Calculated properties

With r2SCAN+U, we obtain for TlNi2GeVO7 (R-3) a volume of the conventional unit cell (hexagonal axes, 72 atoms) of 939.6 Å³.
With MEAM (force field), we obtain for FePt (R-3m) a unit cell volume (hexagonal axes, 6 atoms) of 81.03 Å³.
With PET-MAD-S 1.6 (machine-learned potential), we obtain for tetragonal BaWO4 a volume of the unit cell (24 atoms) of 403.6 Å³ and a volume per atom of 16.82 Å³.
Calculations on ScNi2In (Pmma) with r2SCAN yield a volume of the unit cell of 129.1 Å³ and a number of formula units Z of 2.
With r2SCAN, we obtain for La2Si3 (Imm2) a conventional cell volume (10 atoms) of 252.4 Å³.
Calculations on SrTaO2N (P4/mbm) with r2SCAN yield a unit cell volume of 129.8 Å³ and a number of formula units Z of 2.
Calculations on RbCu2HfCl8 (P-1) with r2SCAN+U+rVV10 yield a unit-cell volume (12 atoms) of 314.6 Å³.
Calculations on YCoH4 (Cmcm) with r2SCAN yield a unit-cell volume (24 atoms) of 197.3 Å³.
Calculations on PtNiZn3 (C2/c) with r2SCAN+rVV10 yield a unit cell volume of 259.3 Å³ and a number of formula units Z of 4.
Calculations on PbPO2Br (I4mm) with r2SCAN yield a unit cell volume of 176.4 Å³, a number of atoms in the cell of 10 and a volume per atom of 17.64 Å³.
With r2SCAN+rVV10, we obtain for PrPt (Cmcm) a unit cell volume (8 atoms) of 194.4 Å³.
Calculations on Sn3P2Se6 (P-3) with PBEsol yield a conventional cell volume (Z = 1) of 291.1 Å³.
With r2SCAN, we obtain for Mg3Pd4Cd2 (P-3m1) a unit cell volume (9 atoms) of 150.7 Å³ and a volume per atom of 16.75 Å³.
Calculations on chalcopyrite MgSnAs2 with LDA yield a unit cell volume of 428.1 Å³ and a number of formula units Z of 4.
Calculations on SrLiP (P63/mmc) with LDA yield a unit cell volume of 125.5 Å³ and a number of formula units Z of 2.
With CHGNet 0.3.0 (machine-learned potential), we obtain for TiPdGe (P-62m) a unit-cell volume (9 atoms) of 143.0 Å³.
Calculations on bismuthinite (Bi2S3) (Pnma) with r2SCAN+rVV10 yield a conventional cell volume of 501.8 Å³ and a number of atoms in the cell of 20.
With r2SCAN, we obtain for Ti3Ni2Pd2As4 (Pm) a unit-cell volume of 170.9 Å³ and a number of atoms in the cell of 11.
With PBE, we obtain for ScInN2 (R-3m) a unit cell volume (hexagonal axes, 12 atoms) of 147.4 Å³.
Calculations on InGaNSb (P3m1) with PBEsol yield a volume of the unit cell (4 atoms) of 85.27 Å³.
Calculations on SiGe3 (P-4m2) with AM05 yield a cell volume of 90.55 Å³, a number of formula units Z of 1 and a volume per atom of 22.64 Å³.
Calculations on Pb6SSe2Te3 (C2) with PBE yield a volume of the conventional unit cell (Z = 2) of 775.6 Å³.
With LDA, we obtain for C7H4Cl2O (P21) a conventional cell volume of 312.3 Å³ and a number of formula units Z of 2.
With r2SCAN, we obtain for Ca3Ag2Zn (P4/mmm) a cell volume V (6 atoms) of 148.7 Å³.
Calculations on Eu3FeO (Pm-3m) with PBE yield a unit cell volume of 120.5 Å³, a number of formula units Z of 1 and a volume per atom of 24.10 Å³.
With LDA, we obtain for Li2HI (P4/mmm) a cell volume of 76.37 Å³ and a number of atoms in the cell of 4.
With r2SCAN, we obtain for CaHg3 (P63/mmc) a unit cell volume (8 atoms) of 196.4 Å³ and a volume per atom of 24.55 Å³.
With r2SCAN, we obtain for TiNbCr4 (F-43m) a volume of the unit cell (Z = 4) of 323.7 Å³.
Calculations on Sr2Tl2N (Pmmn) with rev-vdW-DF2 yield a cell volume (Z = 2) of 263.9 Å³ and a volume per atom of 26.39 Å³.
Calculations on cubic K2SnCl6 with r2SCAN+rVV10 yield a volume of the conventional unit cell of 965.2 Å³ and a number of atoms in the cell of 36.
Calculations on HfZr3Pd2 (Fmm2) with r2SCAN yield a unit cell volume of 481.7 Å³ and a number of formula units Z of 4.
With r2SCAN, we obtain for Rh4As4TeSe3 (R3) a unit cell volume (hexagonal axes) of 659.0 Å³, a number of atoms in the cell of 36 and a volume per atom of 18.30 Å³.